{"compound": "AsCdPSi", "space_group": "Cc", "system": "conduction-band electrons", "method": "r2SCAN+SOC", "highest power factor over relaxation time (300 K) [×10¹⁰ W/(m K² s)]": 13, "highest power factor over relaxation time (600 K) [×10¹⁰ W/(m K² s)]": 45, "highest power factor over relaxation time (900 K) [×10¹⁰ W/(m K² s)]": 81}
{"compound": "dicalcium diborate", "space_group": "P21/c", "system": "hole transport", "method": "HSE06+SOC", "highest power factor over relaxation time (300 K) [×10¹⁰ W/(m K² s)]": 13, "highest power factor over relaxation time (600 K) [×10¹⁰ W/(m K² s)]": 15, "highest power factor over relaxation time (900 K) [×10¹⁰ W/(m K² s)]": 15}
{"compound": "ordered ZnSe0.25S0.75", "space_group": "P-43m", "system": "hole transport", "method": "HSE06+SOC", "highest power factor over relaxation time (with a coefficient of at least 100 microvolt per K, 300 K) [×10¹⁰ W/(m K² s)]": 9.9}
{"compound": "AgCd2AlO4", "space_group": "I-42m", "system": "holes", "method": "HSE06+SOC", "highest power factor over relaxation time (300 K) [×10¹⁰ W/(m K² s)]": 25, "highest power factor over relaxation time (600 K) [×10¹⁰ W/(m K² s)]": 43, "highest power factor over relaxation time (900 K) [×10¹⁰ W/(m K² s)]": 47}
{"compound": "YRhTe", "space_group": "F-43m", "system": "holes", "method": "r2SCAN+SOC", "remark": "The undoped crystal's own electrons and holes change the coefficient by 10 μV/K or more up to 10¹⁹ per cm³ at 900 K, and the second set's often at heavier doping and lower temperature too. Those values hang on the gap, and on giving electrons and holes the same relaxation time. r2SCAN usually makes a gap too narrow. HSE06 gives these bands a gap of 0.79 eV", "highest power factor over relaxation time (300 K) [×10¹⁰ W/(m K² s)]": 5.3, "highest power factor over relaxation time (600 K) [×10¹⁰ W/(m K² s)]": 20, "highest power factor over relaxation time (900 K) [×10¹⁰ W/(m K² s)]": 41}
{"compound": "CaLa2Te4", "space_group": "I-42d", "system": "electrons", "method": "r2SCAN+SOC", "highest power factor over relaxation time (300 K) [×10¹⁰ W/(m K² s)]": 14, "highest power factor over relaxation time (600 K) [×10¹⁰ W/(m K² s)]": 31, "highest power factor over relaxation time (900 K) [×10¹⁰ W/(m K² s)]": 41}
{"compound": "S2Sb2Se", "space_group": "Pnma", "system": "hole transport", "method": "HSE06+SOC", "highest power factor over relaxation time (300 K) [×10¹⁰ W/(m K² s)]": 12, "highest power factor over relaxation time (600 K) [×10¹⁰ W/(m K² s)]": 32, "highest power factor over relaxation time (900 K) [×10¹⁰ W/(m K² s)]": 53}
{"compound": "MoO6TeZn", "space_group": "P21212", "system": "hole transport", "method": "r2SCAN+SOC", "highest power factor over relaxation time (300 K) [×10¹⁰ W/(m K² s)]": 22, "highest power factor over relaxation time (600 K) [×10¹⁰ W/(m K² s)]": 26, "highest power factor over relaxation time (900 K) [×10¹⁰ W/(m K² s)]": 24}
{"compound": "ordered Mg0.75Zn0.25Te", "space_group": "P-43m", "system": "hole transport", "method": "r2SCAN+SOC", "highest power factor over relaxation time (300 K) [×10¹⁰ W/(m K² s)]": 7.7, "highest power factor over relaxation time (600 K) [×10¹⁰ W/(m K² s)]": 22, "highest power factor over relaxation time (900 K) [×10¹⁰ W/(m K² s)]": 41}
{"compound": "BeSnP2", "space_group": "I-42d", "system": "electrons", "method": "r2SCAN+SOC", "highest power factor over relaxation time (with a coefficient of at least 100 microvolt per K, 300 K) [×10¹⁰ W/(m K² s)]": 7.5, "highest power factor over relaxation time (with a coefficient of at least 100 microvolt per K, 600 K) [×10¹⁰ W/(m K² s)]": 26}
{"compound": "barium aluminum tantalate", "space_group": "Fm-3m", "system": "conduction-band electrons", "method": "r2SCAN+SOC", "highest power factor over relaxation time (300 K) [×10¹⁰ W/(m K² s)]": 15, "highest power factor over relaxation time (600 K) [×10¹⁰ W/(m K² s)]": 42, "highest power factor over relaxation time (900 K) [×10¹⁰ W/(m K² s)]": 62}
{"compound": "cubic barium metastannate", "space_group": "Pm-3m", "system": "conduction-band electrons", "method": "r2SCAN+SOC", "highest power factor over relaxation time (300 K) [×10¹⁰ W/(m K² s)]": 1.8, "highest power factor over relaxation time (600 K) [×10¹⁰ W/(m K² s)]": 5.0, "highest power factor over relaxation time (900 K) [×10¹⁰ W/(m K² s)]": 9.1}
{"compound": "ilmenite CdSnO3", "space_group": "R-3", "system": "holes", "method": "HSE06+SOC", "highest power factor over relaxation time (300 K) [×10¹⁰ W/(m K² s)]": 33, "highest power factor over relaxation time (600 K) [×10¹⁰ W/(m K² s)]": 39, "highest power factor over relaxation time (900 K) [×10¹⁰ W/(m K² s)]": 42}
{"compound": "As2BaCa2O8", "space_group": "R-3", "system": "conduction-band electrons", "method": "r2SCAN+SOC", "highest power factor over relaxation time (300 K) [×10¹⁰ W/(m K² s)]": 2.8, "highest power factor over relaxation time (600 K) [×10¹⁰ W/(m K² s)]": 7.6, "highest power factor over relaxation time (900 K) [×10¹⁰ W/(m K² s)]": 13}
{"compound": "AlS5Sr2Y", "space_group": "Cmc21", "system": "hole transport", "method": "HSE06+SOC", "highest power factor over relaxation time (300 K) [×10¹⁰ W/(m K² s)]": 4.5, "highest power factor over relaxation time (600 K) [×10¹⁰ W/(m K² s)]": 11, "highest power factor over relaxation time (900 K) [×10¹⁰ W/(m K² s)]": 19}
{"compound": "Hg2P4SiSn", "space_group": "I-4", "system": "conduction-band electrons", "method": "HSE06+SOC", "highest power factor over relaxation time (300 K) [×10¹⁰ W/(m K² s)]": 3.5, "highest power factor over relaxation time (600 K) [×10¹⁰ W/(m K² s)]": 14, "highest power factor over relaxation time (900 K) [×10¹⁰ W/(m K² s)]": 30}